Formula & Symmetry & Theory & 589 nm absorption coefficient due to k-conserving transitions [per μm] & Ideal solar conversion efficiency of a 0.5 micron thick PV cell without phonon-assisted absorption [%] \\
\hline
Cs$_4$Ca$_3$InCl$_{12}$ & Im$\bar{3}$m, #229 & r2SCAN+rVV10 shifted to the HSE06 gap & 0.00 & 2.6 \\
ZnRh$_5$S$_8$ & F$\bar{4}$3m, #216 & r2SCAN shifted to the HSE06 gap & 34 & 18.9 \\
Ga$_7$AlP$_8$ & F$\bar{4}$3m, #216 & r2SCAN shifted to the HSE06 gap & 0.00 & 6.7 \\